DFT results

rev-vdW-DF2 gives L12 InAg₃ an avg. Fermi velocity vF of 12.34 10⁵ m/s.
r2SCAN meta-GGA gives LiPt (P-6m2) an avg. Fermi velocity vF of 9.270 10⁵ m/s, an orientationally averaged unscreened plasma frequency of 7.061 eV, a free-carrier plasma energy in the ab plane of 8.308 eV, a Drude plasma frequency for light polarized along c of 3.395 eV, a directionally averaged resistivity–mean free path product of 9.691 10⁻¹⁶ Ω m² and a ρ0λ within the basal plane of 7.149 10⁻¹⁶ Ω m².